First-principles data

Na2MgS2 (Ibam) | r2SCAN | unsigned quadrupole coupling constant (QCC) of Mg: 5.28 MHz | highest NQR transition frequency for Mg: 1.58 MHz | electric field gradient V_zz at S: -1.79 ×10²¹ V/m² | quadrupole asymmetry parameter for sulfur: 0.58 | unsigned quadrupole coupling constant (QCC) of S: 3.00 MHz | highest NQR transition frequency for S: 1.58 MHz
O6 Pt2 Rb2 Zn1 (C2/m, No. 12) | r2SCAN | unsigned quadrupole coupling constant (QCC) of Zn: 15.1 MHz | highest NQR transition frequency for Zn: 4.51 MHz
Al2 Cu1 Ga1 Hf3 Rh2 (Amm2, No. 38) | r2SCAN | unsigned quadrupole coupling constant (QCC) of Al: 5.97 MHz | highest NQR transition frequency for Al: 1.59 MHz
Ca1 Mg1 Pt1 (P-62m, No. 189) | r2SCAN | unsigned quadrupole coupling constant (QCC) of Mg: 3.45 MHz | highest NQR transition frequency for Mg: 0.982 MHz
Sb1 Zn1 Zr2 (P2₁/m, No. 11) | r2SCAN | unsigned quadrupole coupling constant (QCC) of Sb: 68.4 MHz | highest NQR transition frequency for Sb: 19.9 MHz
C12H24Br2N6S3Zn (R3) | r2SCAN+rVV10 | unsigned quadrupole coupling constant (QCC) of S: 36.1 MHz | highest NQR transition frequency for S: 18.6 MHz
Bi1 Fe1 O6 Sr2 (P2₁/c, No. 14) | r2SCAN+U | unsigned quadrupole coupling constant (QCC) of Bi: 22.6 MHz | highest NQR transition frequency for Bi: 3.74 MHz | electric field gradient V_zz at Fe: 0.27 ×10²¹ V/m² | quadrupole asymmetry parameter for iron: 0.44
Al1 Pd2 Zr1 (P6₃/mmc, No. 194) | r2SCAN | unsigned quadrupole coupling constant (QCC) of Zr: 32.7 MHz | highest NQR transition frequency for Zr: 9.80 MHz | electric field gradient V_zz at Al: 3.84 ×10²¹ V/m² | quadrupole asymmetry parameter for aluminum: 0.00 | unsigned quadrupole coupling constant (QCC) of Al: 13.6 MHz | highest NQR transition frequency for Al: 4.08 MHz
Eu1 Hf1 O12 S3 (R3c, No. 161) | r2SCAN | unsigned quadrupole coupling constant (QCC) of Hf: 220 MHz | highest NQR transition frequency for Hf: 47.1 MHz | electric field gradient V_zz at S: -4.02 ×10²¹ V/m² | quadrupole asymmetry parameter for sulfur: 0.39 | unsigned quadrupole coupling constant (QCC) of S: 6.75 MHz | highest NQR transition frequency for S: 3.46 MHz
Ti2CuBi3 (P-4m2) | r2SCAN | unsigned quadrupole coupling constant (QCC) of Cu: 5.15 MHz | highest NQR transition frequency for Cu: 2.58 MHz
Li1 O6 Sc1 Si2 (P2₁/c, No. 14) | r2SCAN | unsigned quadrupole coupling constant (QCC) of Sc: 6.12 MHz | highest NQR transition frequency for Sc: 1.20 MHz
Ge2 La2 O1 Sc2 (I4/mmm, No. 139) | r2SCAN | unsigned quadrupole coupling constant (QCC) of Sc: 14.0 MHz | highest NQR transition frequency for Sc: 3.01 MHz | electric field gradient V_zz at Ge: 0.33 ×10²¹ V/m² | quadrupole asymmetry parameter for germanium: 0.00 | unsigned quadrupole coupling constant (QCC) of Ge: 1.54 MHz | highest NQR transition frequency for Ge: 0.257 MHz
Na3LiTh2Te6 (C2/m) | r2SCAN+rVV10 | unsigned quadrupole coupling constant (QCC) of Th: 234 MHz | highest NQR transition frequency for Th: 70.2 MHz
BGGS (C2/c, No. 15) | r2SCAN+rVV10 | unsigned quadrupole coupling constant (QCC) of Ga: 18.7 MHz | highest NQR transition frequency for Ga: 9.93 MHz | electric field gradient V_zz at Ge: -3.54 ×10²¹ V/m² | quadrupole asymmetry parameter for germanium: 0.85 | unsigned quadrupole coupling constant (QCC) of Ge: 16.8 MHz | highest NQR transition frequency for Ge: 2.62 MHz
MnCrV4O12 (P1) | r2SCAN+U | unsigned quadrupole coupling constant (QCC) of Cr: 13.7 MHz | highest NQR transition frequency for Cr: 7.00 MHz
Gd1 Mo1 O5 (P2₁/c, No. 14) | r2SCAN | unsigned quadrupole coupling constant (QCC) of Mo: 3.84 MHz | highest NQR transition frequency for Mo: 1.07 MHz
Cl2 F2 V1 (P2/c, No. 13) | r2SCAN+U+rVV10 | unsigned quadrupole coupling constant (QCC) of Cl: 18.2 MHz | highest NQR transition frequency for Cl: 9.27 MHz | electric field gradient V_zz at F: 7.53 ×10²¹ V/m² | quadrupole asymmetry parameter for fluorine: 0.86
Al2 Ni1 Sc6 (P-62m, No. 189) | r2SCAN | unsigned quadrupole coupling constant (QCC) of Al: 11.7 MHz | highest NQR transition frequency for Al: 3.51 MHz
CaFeBN (P4/nmm) | r2SCAN | unsigned quadrupole coupling constant (QCC) of N: 1.41 MHz | highest NQR transition frequency for N: 1.06 MHz
Bi2 Co1 Ga1 O6 (Cm, No. 8) | r2SCAN+U | unsigned quadrupole coupling constant (QCC) of Co: 157 MHz | highest NQR transition frequency for Co: 33.6 MHz | electric field gradient V_zz at Ga: -4.33 ×10²¹ V/m² | quadrupole asymmetry parameter for gallium: 0.00 | unsigned quadrupole coupling constant (QCC) of Ga: 17.9 MHz | highest NQR transition frequency for Ga: 8.96 MHz
Mg1 O3 V1 (Cmcm, No. 63) | r2SCAN+U | unsigned quadrupole coupling constant (QCC) of V: 9.82 MHz | highest NQR transition frequency for V: 2.10 MHz
CrAsTe (Pca21) | r2SCAN | unsigned quadrupole coupling constant (QCC) of As: 227 MHz | highest NQR transition frequency for As: 114 MHz | electric field gradient V_zz at Te: 35.6 ×10²¹ V/m² | quadrupole asymmetry parameter for tellurium: 0.03
BaSr2CaZn (P4/mmm) | r2SCAN | unsigned quadrupole coupling constant (QCC) of Ca: 3.28 MHz | highest NQR transition frequency for Ca: 0.703 MHz
Cl2 Co1 H2 Mg1 O2 (P3m1, No. 156) | r2SCAN+U+rVV10 | unsigned quadrupole coupling constant (QCC) of Co: 84.9 MHz | highest NQR transition frequency for Co: 18.2 MHz